First-principles data

| Crystal | Symmetry | Case | Method | Remark | Result | experimental value |
|---|---|---|---|---|---|---|
| Zr-Ta-V compound ZrTaV₄ | F4̄3m | - | r2SCAN | - | enthalpy of formation 0.01 eV per atom | - |
| YRuSi2 | Pnma | - | r2SCAN | - | interband imaginary permittivity ε″ at 3 eV 11; interband imaginary permittivity ε″ at 5 eV 9.3 | - |
| InAgCu₆Ni₄Sn₄ | C2/m | - | PBEsol | - | near-Fermi-level density of states (DOS, window half-width ≈ 0.4 eV) 0.349 states/eV per atom | - |
| rubidium aluminum sulfide RbAlS₃ | Cc | - | r²SCAN + SOC | - | valence-band spin-splitting energy 0.00 meV; energy separation of the spin-split conduction bands 6 meV | - |
| scandium nickel arsenide Sc₂NiAs | Amm2 | (010) facet, 3.7 Å thick | r²SCAN+rVV10 | - | surface formation energy 1.76 J/m^2 | - |
| barium molybdenum oxide BaMoO₃ | P4/mmm | - | r²SCAN+U | - | modulus of elasticity in shear 98 GPa; Young's modulus E 248 GPa | BaMoO3 (cubic perovskite, Pm-3m): shear modulus = 94 GPa |
| HfIrPdGa | F-43m | - | r2SCAN | - | dNN(Hf–Ir) 2.75 Å; dNN(Hf–Pd) 2.75 Å; dNN(Ir–Ga) 2.75 Å | - |
| magnesium vanadium nitride Mg₂VN₂ | P3̄m1 | - | r2SCAN | - | ρ 3.62 g/cm^3; formation energy with respect to competing phases 140 meV/atom; cohesion energy 4.41 eV per atom; DOS(EF) 0.29 per eV per atom | - |
| Cu2In2TeS3 | C2 | N on S's site, site 2b at 0 0.2 0.5, in the growth that favours it most | r²SCAN with HSE06 band edges | - | formation energy at the VBM for charge state 0 2.98 eV; formation energy at the VBM for charge state -1 3.15 eV | - |
| barium ytterbium cobalt oxide BaYbCo₄O₇ | Pna2₁ | - | r²SCAN+U | - | electric field gradient (EFG) Vzz at barium nuclei 3.00 ×10²¹ V/m²; barium electric field gradient (EFG) asymmetry parameter 0.41; magnitude of e²qQ/h at the Ba site 17.1 MHz; maximum barium nuclear quadrupole resonance (NQR) frequency 8.80 MHz | - |
| La-Rh-Pt compound La₃Rh₈Pt | R3̄m | - | r2SCAN | - | width of the photon-energy range with hyperbolic dispersion 0.00 eV; mean imaginary part of the interband dielectric function from 800 to 2500 nm 50 | - |
| barium magnesium fluoride BaMgF₄ | Cmc2₁ | F-site vacancy (VF), under growth conditions most conducive to the defect, on the 4a site at (0, 0.48, 0.35) | r²SCAN with HSE06 band edges | - | formation energy (EF = Eg/2) -1.86 eV | - |
| InPSe3S | P1 | electrons | HSE06 + SOC | - | thermopower at 300 K for a doping level of 1e+18 cm⁻³ -481 uV/K; thermopower at 300 K for a doping level of 1e+19 cm⁻³ -286 uV/K; thermopower at 300 K for a doping level of 1e+20 cm⁻³ -116 uV/K; thermopower at 300 K for a doping level of 1e+21 cm⁻³ -41 uV/K | - |
| Sc₄GaSiN₂ | P6̄m2 | - | r2SCAN | - | ⟨V_Bader⟩(Sc) 10.3 Å³; ⟨V_Bader⟩(Ga) 27.1 Å³; ⟨V_Bader⟩(Si) 25.5 Å³; ⟨V_Bader⟩(N) 14.5 Å³ | - |
| ZrMn2 | R-3m | - | r2SCAN | - | ρλ product along the least favorable axis 15.0 ×10⁻¹⁶ Ω m²; degree of transport spin polarisation 41 % | - |
| BiTeO₄ | Cc | - | r2SCAN | - | C44 43.7 GPa; C55 49.8 GPa; C66 44.1 GPa; C15 -0.4 GPa; C25 -1.6 GPa; C35 11.6 GPa | - |
| glassy ZnO-Al₂O₃ (molar ratio 83.7:16.3) | - | - | r²SCAN+rVV10 | a learned potential made the glass | mass density 4.706 g/cm^3; elastic modulus 91.495 GPa; mean number of nearest neighbours around a cation 4.121; mean nearest-neighbour bond distance 1.920 Å; formation energy per atom -2.072 eV per atom | - |
| yttrium scandium platinum phosphide Y₂ScPt₇P₃ | I4̄m2 | - | r2SCAN | - | Y 4d PDOS at EF (states/eV/Y atom) 0.42; Sc 3d PDOS at EF (states/eV/Sc atom) 0.17; Pt 5d PDOS at EF (states/eV/Pt atom) 0.31; P 3p PDOS at EF (states/eV/P atom) 0.25 | - |
| Pd-Pt-Cu compound Pd₇Pt₄Cu | P3̄m1 | - | r2SCAN | - | mean Bader effective charge QB of Pd 0.03 e; mean Bader effective charge QB of Pt -0.11 e; mean Bader effective charge QB of Cu 0.24 e | - |
| cobalt palladium telluride Co₂PdTe₆ | P3̄1m | - | r²SCAN+rVV10 | - | unscreened Drude plasma frequency ħω_p 4.41 eV; minimum unscreened plasma energy over polarizations 3.59 eV; energy of the lowest plasmon mode 18.56 eV; plasmonic FOM (−Re ε/Im ε) at 633 nm 0.03; solar absorptance αs (opaque) 41 %; visible light transmittance of a 10 nm film 21 % | - |
| Y-Ni-Al-Ga compound YNiAl₄Ga₂ | R3̄m | - | r²SCAN+rVV10 | - | cell volume per atom 18.4 A^3/atom | - |
| strontium bismuth antimonide Sr₁₀Bi₃Sb₃ | P6̄2m | - | r²SCAN+rVV10 | - | C11 81.2 GPa; C12 20.6 GPa; C13 15.3 GPa; C33 43.4 GPa; C44 17.2 GPa | - |
| CsRbH₂Te₂ | P2₁/m | superlattice with a 2 + 2 repeat | r²SCAN+D3(BJ)-ATM | - | cell volume per atom 36.5 A^3/atom | - |
| titanium tin oxide TiSnO₄ | I4̄m2 | evaluated at temperature T = 600 K | r2SCAN | - | lattice thermal conductivity κL 4.4 W m-1 K-1; lattice contribution to thermal conductivity in the isotopically pure limit 4.5 W m-1 K-1; polycrystalline lattice thermal conductivity (100 nm grain size) 3.8 W m-1 K-1; lattice component of thermal diffusivity 1.5 mm²/s; CV per unit volume 3.01 MJ/(m³ K); heat-capacity-weighted anharmonic linewidth (% of frequency) 7.1 | - |